Computed values

| Formula | Space group | Case | Functional | Result |
|---|---|---|---|---|
| BaBiO2I | Cmcm | at 300 K | r²SCAN | 3rd-order/2nd-order force ratio in percent for thermal displacements with classical statistics 18; 4ph percentage of the scattering rate of heat-carrying modes 10; 100 × κ_C/(κ_P + κ_C) 4 |
| MnCoAl2 | P4/mmm | (1 0 0)-oriented surface, outermost layer a half-occupied layer of Al, subsurface MnCo | r²SCAN | half the trace of the surface stress tensor (tensile positive) 1.8 N/m |
| LiLaS2 | P2_1/c | - | r²SCAN | La 5d orbital occupancy per atom 1.7; La 4f orbital occupancy per atom 0.2; La 4f-band center vs. VBM (occupied states) -1.41 eV; S 3p orbital occupancy per atom 4.9; S 3p-band center vs. VBM (occupied states) -1.85 eV |
| MoSi2-type Ti2Pd | I4/mmm | +1.5% shear deformation between [100] and [001] | PBEsol+DMFT | maximum long-time d-shell magnetic moment in the paramagnetic phase 0.109 μ_B; largest instantaneous d-shell moment m_inst 1.665 μ_B; quasi-particle mass in units of the bare band mass 1.178 |